Computed values

Mg3Ni7B2 [R-3m] | r²SCAN | density of states at the Fermi level 0.44 per eV per atom
Ni2ZnIn [Fm-3m] | r²SCAN | density of states at the Fermi level 0.51 per eV per atom